First-principles data

r2SCAN+rVV10 run on triclinic C16H8Br2F4N2 in P-1, triclinic finished: energy above the hull (EAH) = 350 meV per atom, atomisation energy per atom = 5.14 eV per atom, D_calc = 2.03 g/cm^3
r2SCAN run on monoclinic AgSb3S5 in C2/m, monoclinic finished: energy above the hull (EAH) = 35 meV per atom, atomisation energy per atom = 3.06 eV per atom, D_calc = 4.94 g/cm^3, formation energy with SOC = -0.241 eV per atom
r2SCAN+rVV10 run on Sr3PdBi2 in Pnma finished: energy above the hull (EAH) = 0.0 meV per atom, atomisation energy per atom = 3.57 eV per atom, D_calc = 6.60 g/cm^3, formation energy with SOC = -0.990 eV per atom
r2SCAN run on orthorhombic ScPmS3 in Pnma, orthorhombic (remark: 4f levels left out) finished: energy above the hull (EAH) = 0.0 meV per atom, D_calc = 4.31 g/cm^3
r2SCAN+rVV10 run on trigonal Mg2SBr2 in P-3m1, trigonal finished: energy above the hull (EAH) = 8 meV per atom, atomisation energy per atom = 3.63 eV per atom, D_calc = 3.52 g/cm^3
r2SCAN+rVV10 run on monoclinic Si3CCl7 in C2/c, monoclinic finished: energy above the hull (EAH) = 67 meV per atom, atomisation energy per atom = 4.04 eV per atom, D_calc = 2.12 g/cm^3
r2SCAN run on rhombohedral AlTlNa2F6 in R3, rhombohedral finished: energy above the hull (EAH) = 64 meV per atom, atomisation energy per atom = 4.44 eV per atom, D_calc = 4.53 g/cm^3, formation energy with SOC = -3.111 eV per atom
r2SCAN run on monoclinic rubidium metasilicate in P2_1/c, monoclinic finished: energy above the hull (EAH) = 0.0 meV per atom, atomisation energy per atom = 4.95 eV per atom, D_calc = 3.64 g/cm^3
r2SCAN+U run on rhombohedral MoBe2KF8 in R-3, rhombohedral finished: energy above the hull (EAH) = 10 meV per atom, D_calc = 3.26 g/cm^3
r2SCAN run on CaAc2RhO6 in P21/c finished: energy above the hull (EAH) = 0.0 meV per atom, atomisation energy per atom = 5.97 eV per atom, D_calc = 8.08 g/cm^3, formation energy with SOC = -2.803 eV per atom
r2SCAN run on trigonal CaBa3Si2O8 in P-3m1, trigonal finished: energy above the hull (EAH) = 0.0 meV per atom, atomisation energy per atom = 6.16 eV per atom, D_calc = 4.95 g/cm^3
r2SCAN+rVV10 run on triclinic HgMgCs2I6 in P1, triclinic finished: energy above the hull (EAH) = 30 meV per atom, atomisation energy per atom = 2.46 eV per atom, D_calc = 4.53 g/cm^3, formation energy with SOC = -1.168 eV per atom
r2SCAN run on trigonal cesium hexafluoroosmate(IV) in P-3m1, trigonal finished: energy above the hull (EAH) = 0.0 meV per atom, atomisation energy per atom = 4.18 eV per atom, D_calc = 5.60 g/cm^3, formation energy with SOC = -2.551 eV per atom
r2SCAN run on monoclinic Pb2KP5O15 in Pc, monoclinic finished: energy above the hull (EAH) = 10 meV per atom, atomisation energy per atom = 5.11 eV per atom, D_calc = 4.37 g/cm^3, formation energy with SOC = -2.206 eV per atom
r2SCAN+rVV10 run on monoclinic PdSeBr3 in C2/c, monoclinic finished: energy above the hull (EAH) = 59 meV per atom, atomisation energy per atom = 2.57 eV per atom, D_calc = 4.51 g/cm^3
r2SCAN+U run on ZnNpO4 in Cmmm finished: energy above the hull (EAH) = 0.0 meV per atom, D_calc = 8.23 g/cm^3
r2SCAN+U+rVV10 run on trigonal InNiKCl6 in P312, trigonal finished: energy above the hull (EAH) = 12 meV per atom, D_calc = 2.94 g/cm^3
r2SCAN run on orthorhombic ErPS in Pnma, orthorhombic (remark: 4f levels left out) finished: energy above the hull (EAH) = 0.0 meV per atom, D_calc = 6.60 g/cm^3
r2SCAN run on Nd6N3S4Cl in Pnma (remark: 4f levels left out) finished: energy above the hull (EAH) = 59 meV per atom, D_calc = 5.64 g/cm^3
r2SCAN run on monoclinic Ba4NaF10 in C2/m, monoclinic finished: energy above the hull (EAH) = 12 meV per atom, atomisation energy per atom = 4.93 eV per atom, D_calc = 4.57 g/cm^3
r2SCAN run on hexagonal HgSrOSe in P6_3mc, hexagonal finished: energy above the hull (EAH) = 88 meV per atom, atomisation energy per atom = 3.47 eV per atom, D_calc = 6.78 g/cm^3, formation energy with SOC = -1.568 eV per atom
r2SCAN+rVV10 run on orthorhombic sodium tin bromide in Cmc2_1, orthorhombic finished: energy above the hull (EAH) = 51 meV per atom, atomisation energy per atom = 2.98 eV per atom, D_calc = 4.01 g/cm^3, formation energy with SOC = -1.160 eV per atom
r2SCAN run on orthorhombic YLa in Pmmn, orthorhombic finished: energy above the hull (EAH) = 15 meV per atom, D_calc = 5.34 g/cm^3
r2SCAN run on Na2PdO3 in C2/m finished: energy above the hull (EAH) = 0.0 meV per atom, atomisation energy per atom = 3.71 eV per atom, D_calc = 5.04 g/cm^3 [lab value: Na2PdO3 (hexagonal, α-NaFeO2 type, R-3m): density 4.92 g/cm³ (X-ray density, X-ray diffraction)]